Calculated properties

DFT-r2SCAN run on scheelite-type rubidium pertechnetate (I41/a) finished: electron effective mass in the ab plane = 2.8 mₑ, effective mass of electrons along the crystallographic c axis = 7.3 mₑ
r2SCAN with independent particles and r2SCANh's gap, where absorption reaches 1 per μm run on Cu4Al4(TeO4)(SO4)7 (Cm), gap: own, wavelength: 589, thickness: 500 finished: E(α = 1 μm⁻¹) = 2.08 eV
r2SCAN+rVV10 run on BaSrMnS3 (Cmcm) finished: highest spin moment in any atom-centred sphere = 4.03 μB
r2SCAN+rVV10 run on non-crystalline Ge10P5Se78Te7 (remark: a learned potential made the glass; this method failed its lab check; its conductivities tend to be low) finished: Allen–Feldman thermal conductivity κAF at T = 600 K = 0.128 W/m-K
DFT-r2SCAN run on SrRh2P2 (I4/mmm) finished: enthalpy of formation = -1.05 eV per atom
DFT-r2SCAN run on LiCa4Al6Ge6 (Im-3m) finished: atomic volume = 20.1 Å³ per atom
HSE06 with spin–orbit coupling run on Al0.9375Ga0.0625As/GaAs interface grown on GaAs(110) finished: conduction band step from the first layer to the second layer = -0.119 eV, valence band step from the second layer to the first layer = -0.541 eV, calculated band gap of the first layer = 1.964 eV, calculated band gap of the second layer = 1.304 eV
DFT-r2SCAN run on L21 Ni2TaGa finished: per-atom electron population of the occupied Ga(4p) states = 2.7, DOS-weighted average of E − EF over occupied Ga 4p states = -4.04 eV
DFT-r2SCAN run on C11b Zr2Pd finished: resistivity ρa at T = 300 K = 20 micro-ohm cm, c-axis resistivity at 300 K = 23 micro-ohm cm
rev-vdW-DF2 run on dihafnium sulfide (P63/mmc) finished: electronic density of states near the Fermi level (within about 0.4 eV) = 0.475 states/eV per atom
DFT-r2SCAN run on SrTlGaP2 (C2/m) finished: mean bond length at the Ga site for 4-fold coordination = 2.490 Å, mean bond length at the Tl site for 4-fold coordination = 2.722 Å
r2SCAN+rVV10 run on Cs2ScBr5 (I4mm) finished: m*_DOS (electrons) = 7.3 mₑ, effective density of states in the conduction band at 300 K = 4.9e+20 per cm³, gap to the next-higher conduction band = 0.06 eV, hole effective mass mp* = 2.5 mₑ, hole density-of-states effective mass = 3.5 mₑ, effective DOS Nv (T = 300 K) = 1.6e+20 per cm³
DFT-r2SCAN run on SrZnIn2 (Cmcm) finished: bare intraband plasma frequency ħω_p = 4.41 eV, smallest principal value of unscreened ħω_p = 4.24 eV, lowest plasmon frequency = 10.87 eV, quasi-static Q_LSPR (−ε1/ε2) at 633 nm = 0.04, percentage of solar radiation absorbed by an opaque slab = 38 %, visible light transmission (VLT) through a 10 nm film = 16 %
DFT-r2SCAN run on Ta4NbRu5 (P4/mmm) finished: interband contribution to ε2 at 3 eV = 28, interband contribution to ε2 at 5 eV = 16
DFT-r2SCAN run on Zr4Nb2C3As3 (C2/c) finished: atomic volume = 15.7 Å³ per atom
DFT-r2SCAN run on MnGa (Pm-3m) (remark: without LO-TO splitting) finished: top zone-centre optical mode = 208 cm⁻¹
DFT-r2SCAN run on HfGaAl (Cmmm) finished: C11 = 213 GPa, C12 = 65.2 GPa, C13 = 85.1 GPa, C22 = 203 GPa, C23 = 57.5 GPa, C33 = 207 GPa
r2SCAN+rVV10 run on RbNaZrCl6 (P-31c) finished: m*_DOS (electrons) = 12 mₑ, effective density of states in the conduction band at 300 K = 1e+21 per cm³, gap to the next-higher conduction band = 0.00 eV, hole effective mass mp* = 26 mₑ, hole density-of-states effective mass = 27 mₑ, effective DOS Nv (T = 300 K) = 3.5e+21 per cm³
r2SCAN0 run on Hg2Zn3S4Se (R3m) finished: calculated Eg (direct) = 2.147 eV
r2SCAN+rVV10 run on rock-salt MgO (100) on cubic PbSe (100) finished: work of interfacial separation = 0.49 J/m², smallest cross-interface atomic separation = 3.06 Å, interface dipole potential step ΔV = 0.08 eV
DFT-r2SCAN run on BaPtGa3 (I4mm), (001) slab, half a plane of Ba termination above Ga and, on the other side, half a plane of Ba termination above Pt finished: avg. surface energy γs = 0.97 J/m², mean tensile surface stress τ (in-plane average) = 0.7 N/m
MACE-MPA-0 (machine-learned potential) run on AgSeO3 (P21/m), under biaxial strain of +4.5% in the (001) plane finished: atomic volume = 14.5 Å³ per atom
r2SCAN+rVV10 run on C6H14N8NiO2 (P21/c) finished: average Ni Bader charge = 0.98 e, average C Bader charge = 0.76 e, average O Bader charge = -0.56 e, average N Bader charge = -0.76 e, average H Bader charge = 0.12 e
DFT-r2SCAN run on Zr2Pt3CuSi4 (P-4m2) finished: modulus of the copper nuclear quadrupole coupling e²Qq/h = 1.08 MHz, max. NQR freq. (Cu) = 0.539 MHz
DFT-r2SCAN run on Sr2Ag5In4 (Fmmm) finished: intensity reflection coefficient at 450 nm = 60 %, intensity reflection coefficient at 550 nm = 61 %, intensity reflection coefficient at 633 nm = 63 %, intensity reflection coefficient at 650 nm = 64 %
DFT-r2SCAN run on Ta2WGe6 (C222) finished: calculated band gap Eg = 0.00 eV
r2SCAN+rVV10 with HSE06 band edges run on Fe (110) in contact with Sc2O3 (110) finished: ΦBn = 1.98 eV
PBEsol+DMFT run on Y2IrCo (P4/mmm) finished: largest persistent d-electron local moment in the paramagnet = 0.554 μB, instantaneous d-shell moment (maximum over sites) = 1.514 μB, quasiparticle mass enhancement 1/Z = 1.921
GLLB-SC run on ZrMoWO8 (Cm), uniaxially strained by +1.5% along [010] (remark: doubtful) finished: conduction-band effective mass = 1.24 mₑ
DFT-r2SCAN run on crystalline HfNbN2 deposited on amorphous ZrO2, with 7 interfacial O atoms per nm² (remark: a learned potential made the glass; this method failed its lab check) finished: effective metal work function = 4.470 eV
DFT-r2SCAN run on YPt9Ga2 (P4/mmm) finished: DOS at the Fermi level (SOC included) = 0.63 per eV per atom
DFT-r2SCAN run on CaCu5-type LaCo5, (0001) slab, LaCo2 termination above 3 Co finished: work function = 3.12 eV